Simulation summary

At the r²SCAN level, LaRuPtGe2 in P4/nmm shows a shear elastic modulus of 52.8 GPa, a Young's modulus E of 141 GPa, a Poisson's ratio (μ) of 0.33, a calculated density of 10.1 g/cm^3, a hydrostatic bulk modulus of 140 GPa and a universal anisotropy factor AU of 0.09.
At the r²SCAN level, IrCoNiAl3(010) surface in Amm2 (4.1 Å film) shows a density of states within about 0.2 eV of the Fermi energy of 0.481 states/eV per atom, a spin polarization near the Fermi level of 12.11 % and a maximum local spin moment of 1.628 μB.
According to HSE06, Na2InNpSe4 in P2/m has a computed bandgap energy of 0.0 eV.
According to r2SCAN+U, Fe3RhO6 in R3 has a shear elastic modulus of 84 GPa and a Young's modulus E of 224 GPa.